We ran DFT-r2SCAN on S substituting for Se (site 2 of 3) in Pb6Se5Te (Pmmm) (1 in 20) and found that its ΔE_sub is 0.07 eV.

When Co substituting for Pb in alpha-PbO2 (Pbcn) (1 in 8) is calculated with DFT-HSE06 (remark: doubtful: it includes the strain energy of another functional's geometry), the ΔE_sub is 0.99 eV.

When Hf-site Zr in rhombohedral Hf₂CSn (R3̄m, no. 166) (1 out of 14) is calculated with DFT-r2SCAN, the ΔE_sub is -0.13 eV.

We ran MACE-MPA-0 (machine-learned potential) on Co-site Ni in tetragonal CoIn₅ (I4/mcm, no. 140) (1 out of 4) and found that its ΔE_sub is -0.39 eV.

When K-site Sr (next to 4 K, 3 Mg and 4 Sn) in hexagonal K₄MgCdSn₂ (P6̄m2, no. 187) (1 out of 16) is calculated with r2SCAN+SOC (remark: doubtful: it includes the strain energy of another functional's geometry), the ΔE_sub is -0.39 eV.

When Ga substituting for Al in cubic Laves phase LaAl2 (Fd-3m) (1 in 16) is calculated with DFT-HSE06, the ΔE_sub is -0.17 eV.

When Ir-site Ag in tetragonal SrIr₂Ge₂ (I4/mmm, no. 139) (1 out of 10) is calculated with r2SCAN+SOC (remark: doubtful: it includes the strain energy of another functional's geometry), the ΔE_sub is 1.75 eV.

We ran DFT-PBEsol on Mg substituting for In (next to 4 Sb) in InAlPSb (R3m) (1 in 8) and found that its ΔE_sub is -0.57 eV.

When Si-site Mo in tetragonal Ba₃SiO₅ (I4/mcm, no. 140) (1 out of 4) is calculated with DFT-HSE06, the ΔE_sub is 5.48 eV.

We ran r2SCAN+SOC on Ta-site W (15-fold site) in rhombohedral Ta₇Ir₆ (R3̄m, no. 166) (1 out of 28) (remark: doubtful: it includes the strain energy of another functional's geometry) and found that its ΔE_sub is 1.08 eV.

We ran DFT-HSE06 on S substituting for P in SrFe2P4 (I4/mmm) (1 in 16) and found that its ΔE_sub is 0.33 eV.

We ran optB88-vdW on Co-site Cr in cubic Laves phase NbCo₂ (1 out of 16) (remark: doubtful: it includes the strain energy of another functional's geometry) and found that its ΔE_sub is 0.10 eV.

We ran DFT-r2SCAN on S-site Fe in orthorhombic InS (Pnnm, no. 58) (1 out of 16) and found that its ΔE_sub is 3.96 eV.

We ran SevenNet-0 (machine-learned potential) on O-site Br (next to 2 Si) in hexagonal Bi₂Si₃O₉ (P6₃/m, no. 176) (1 out of 18) and found that its ΔE_sub is 4.40 eV.

When Ge-site Cd in L12 Ni₃Ge (1 out of 8) is calculated with MACE-MPA-0 (machine-learned potential), the ΔE_sub is 1.64 eV.

When In-site Mg (site 4 of 4) in triclinic In₂SiO₅ (P1̄, no. 2) (1 out of 8) is calculated with SevenNet-0 (machine-learned potential), the ΔE_sub is -1.12 eV.

We ran SevenNet-0 (machine-learned potential) on Pt-site Pd in orthorhombic Ca₂PtAu (Amm2, no. 38) (1 out of 6) and found that its ΔE_sub is 0.32 eV.

When C-site Cl in hexagonal Mo₄InGeC₂ (P6̄m2, no. 187) (1 out of 8) is calculated with DFT-PBEsol, the ΔE_sub is 3.02 eV.

We ran PET-OMAD-S (machine-learned potential) on Sb substituting for Se (site 1 of 2) in a sheet of Zr3S2Se4 (1 in 12) and found that its ΔE_sub is 2.51 eV.

When Rb-site Na in orthorhombic RbH₃O₂ (Cmc2₁, no. 36) (1 out of 6) is calculated with DFT (LDA) (remark: doubtful: it includes the strain energy of another functional's geometry), the ΔE_sub is 0.50 eV.

When Sn-site Sb (next to 4 S and 2 Se) in monoclinic ZrSnS₃Se (C2/m, no. 12) (1 out of 4) is calculated with PET-OMAD-S+D3(BJ) (machine-learned potential), the ΔE_sub is 0.59 eV.

We ran DFT (LDA) on I substituting for Cl in Ag2ClBr (I-42d) (1 in 8) (remark: doubtful: it includes the strain energy of another functional's geometry) and found that its ΔE_sub is 0.14 eV.

We ran r2SCAN+rVV10 on Ir-site Pt in orthorhombic YIrZn (Cmcm, no. 63) (1 out of 12) and found that its ΔE_sub is -0.93 eV.

When Zr-site Hf in half-Heusler ZrPdGe (F4̄3m, no. 216) (1 out of 8) is calculated with WC (remark: doubtful: it includes the strain energy of another functional's geometry), the ΔE_sub is 0.20 eV.